First-principles data

PET-OMAD-S+D3(BJ) (machine-learned potential) gives ordered ZnTe0.25Se0.75 (space group P-43m) a unit cell volume (8 atoms) of 183.7 Å³.

DFT (LDA) predicts that LaLuAl2O6 (lanthanum lutetium aluminum oxide) (space group I-42m) has a volume of the unit cell (20 atoms) of 200.6 Å³ and a volume per atom of 10.03 Å³.

DFT-PBE gives HfMoSb4 (hafnium molybdenum antimonide) (space group Cm) a unit-cell volume (Z = 2) of 280.3 Å³ and a volume per atom of 23.36 Å³.

CHGNet 0.3.0 (machine-learned potential) gives anatase HfO2 a cell volume (12 atoms) of 170.5 Å³ and a volume per atom of 14.21 Å³.

r2SCAN+rVV10 gives Na3SnAs3 (sodium tin arsenide) (space group Cm) a unit-cell volume (14 atoms) of 353.2 Å³.

MS0 predicts that Fr2SbIBr4 (space group I4mm) has a unit-cell volume of 733.7 Å³ and a number of formula units Z of 2.

DFT (LDA) gives the Na-Pt-Bi compound NaPtBi (space group P6_3/mmc) a unit cell volume (6 atoms) of 120.6 Å³ and a volume per atom of 20.10 Å³.

r2SCAN+U predicts that BeAlVO4 (beryllium aluminum vanadium oxide) (space group Pnma) has a unit-cell volume of 247.5 Å³, a number of atoms in the cell of 28 and a volume per atom of 8.840 Å³.